First-principles data

formula	system	functional	remark	E_vert(-1→-2) referenced to the valence band maximum [eV]	energy separation from the vertical -1 → -2 level up to the conduction band edge [eV]
amorphous Al40O60 (at.%)	Si_O, mean value for the sites sampled	HSE06	this method missed its lab check; a learned potential made the glass; often inside a band	6.21	-0.74